Crystal; Symmetry; Theory; Remark; Result
Sc5Sn2Bi2; Cmce; DFT-r2SCAN; -; net magnetic moment 1.09 μB per formula unit
Ca2Fe2PbO7; Cmc21; DFT-r2SCAN; -; total magnetic moment 0.00 μB/formula unit
CrTi23O48; P1; r2SCAN+U; the magnetic order is undecided; net magnetic moment per formula unit 2.00 μB
Ba2MnO5SSr; #107; DFT-r2SCAN; another spin order may be lower; magnetic moment per formula unit 1.0 μB
α-tin monosulfide; -; r2SCAN+rVV10; -; magnetic moment 0.00 μB per formula unit
CoFe5Ni2; #139; r2SCAN-L; another spin order may be lower; total spin moment per formula unit 15.86 μB
Rb3NaPb4; Cmcm; DFT-r2SCAN; -; magnetic moment 0.00 μB/formula unit
AgAsSe2; #160; r2SCAN+rVV10; -; magnetic moment 0.00 μB per formula unit